{"compound": "MnAl (101)/Ru (0001) interface", "method": "r2SCAN+rVV10", "separation work [J/m²]": 5.03, "shortest interatomic distance across the interface [Å]": 2.64, "ΔΦ (film relative to the substrate) [eV]": -0.537}
{"compound": "Al (110)–GeS monolayer interface", "method": "r2SCAN+rVV10 with HSE06 band edges", "remark": "the sheet didn't stay whole; this method failed a lab check: a barrier's change between two contacts, against spectra", "n-type barrier height [eV]": 1.06, "p-type barrier height [eV]": 1.34}
{"compound": "Ag2Ga2Te3S", "space_group": "C2", "system": "(20-1) surface", "method": "r2SCAN+rVV10", "E_surf [J/m²]": 0.47}
{"compound": "CoZr2S4(100) surface", "space_group": "Cm", "system": "terminated by Co over Co and 4 S, from the bulk band edges", "method": "HSE06", "surface electron affinity χ [eV]": 4.12}
{"compound": "ZnInAlTeSe3", "space_group": "P1", "system": "electrons", "method": "HSE06 + SOC", "Seebeck coefficient α for a doping density of 1e+18/cm³ at 600 K [uV/K]": -373, "Seebeck coefficient α for a doping density of 1e+19/cm³ at 600 K [uV/K]": -188, "Seebeck coefficient α for a doping density of 1e+20/cm³ at 600 K [uV/K]": -86}
{"compound": "TaTi2Si3C6", "space_group": "P3m1", "method": "PET-MAD-S 1.6 (machine-learned potential)", "minimum optical phonon frequency ω_min at the Γ point (imaginary modes negative) [1/cm]": 74.10}
{"compound": "Tb3WO6(BO3)", "space_group": "P63", "system": "H_i defect", "method": "r2SCAN with HSE06 band edges", "remark": "4f levels left out", "(+/0) level relative to the valence band maximum [eV]": 3.64, "(+/0) level's depth below the conduction band minimum [eV]": 1.22}
{"compound": "Pb2CdO2ICl", "space_group": "Cm", "method": "HSE06", "calculated band gap energy E_g of the free-standing monolayer [eV]": 3.59}
{"compound": "ZrTaAl4", "space_group": "F-43m", "method": "r2SCAN", "reflectivity (450 nm) [%]": 55, "reflectivity (550 nm) [%]": 52, "reflectivity (633 nm) [%]": 55, "reflectivity (650 nm) [%]": 53}
{"compound": "GaBP2", "space_group": "Cm", "method": "r2SCAN+D3(BJ)", "harmonic mean of the directional hole effective masses [m_0]": 0.330}
{"compound": "MgPd6Sn", "space_group": "P4/mmm", "method": "r2SCAN", "Pd 4d projected DOS at the Fermi level (states/eV per Pd atom)": 0.73, "Sn 5s projected DOS at the Fermi level (states/eV per Sn atom)": 0.20, "Sn 5p projected DOS at the Fermi level (states/eV per Sn atom)": 0.16}
{"compound": "SnP2O3Cl8(100) surface", "space_group": "P-1", "system": "terminated by Cl over Cl and Cl, from the bulk band edges", "method": "r2SCAN+rVV10", "valence band maximum below the vacuum level [eV]": 7.30}
{"compound": "Pd3S (001)/Ir (100) interface, lattice match 2", "method": "r2SCAN+rVV10", "separation work [J/m²]": 3.49, "shortest interatomic distance across the interface [Å]": 2.61}
{"compound": "CrVO4-type titanium(III) orthophosphate", "system": "neutral Vac_Ti defect, in the titanium-rich limit", "method": "r2SCAN+U", "Δμ_tot [μB]": 2}
{"compound": "Rb4ThMo4O16", "space_group": "C2/c", "system": "Ho_Th defect, Δμ at the growth limit of lowest defect ΔH_f", "method": "r2SCAN with HSE06 band edges", "E_form at the VBM (q = 0) [eV]": 1.80, "E_form at the VBM (q = -1) [eV]": 3.25}
{"compound": "RbBe2UCl8", "space_group": "R-3", "method": "r2SCAN+U", "convex hull distance ΔE_hull [meV/atom]": 48, "mass per unit volume [g/cm^3]": 3.29}
{"compound": "ε1-tricopper germanide", "space_group": "Pmmn", "system": "interchange of one Cu atom and one Ge atom, charge: 0", "method": "r2SCAN", "E_f (close antisite pair) [eV]": 0.76}
{"compound": "Au2RuBr6", "space_group": "C2/c", "method": "r2SCAN+rVV10", "absolute value of the spin moment μ_S at the Ru site (SOC included) [μB]": 1.09}
{"compound": "Hf4MgGaN2", "space_group": "P-6m2", "method": "r2SCAN", "mass per unit volume [g/cm^3]": 10.72, "avg. NN distance r_NN [Å]": 2.430, "cell length a [Å]": 3.208, "lattice parameter c [Å]": 14.53, "avg. NN distance at the Mg site (12 neighbors) [Å]": 3.191}
{"compound": "TlAlPo2", "space_group": "I4/mcm", "system": "under biaxial strain of +4.5% in the (001) plane, other dimensions fixed", "method": "rSCAN", "calculated band gap [eV]": 0.45}
{"compound": "Ga2HfF6", "space_group": "P-3m1", "method": "r2SCAN+rVV10", "convex hull distance ΔE_hull [meV/atom]": 177, "atomisation energy per atom [eV/atom]": 4.99, "mass per unit volume [g/cm^3]": 4.39, "formation energy with SOC [eV/atom]": -2.981}
{"compound": "inverse spinel diiron nickel tetraoxide", "space_group": "Imma", "method": "r2SCAN+U", "average on-site harmonic force constant for nickel [N/m]": 219, "average on-site harmonic force constant for iron [N/m]": 273, "average on-site harmonic force constant for oxygen [N/m]": 206}
{"compound": "SnGeTe2", "space_group": "R-3m", "method": "HSE06", "optical permittivity ε_opt": 53.2, "optical refractive index": 7.29, "birefringence Δn": 0.101, "below-bandgap Fresnel reflectance": 0.576, "electronic polarizability volume [Å³ per formula unit]": 26.1}
{"compound": "tetragonal lead(II) titanate", "space_group": "P4mm", "system": "+4.5% [110]/[001] shear strain", "method": "r2SCAN", "minimum optical phonon frequency ω_min at the Γ point (imaginary modes negative) [1/cm]": 100.1}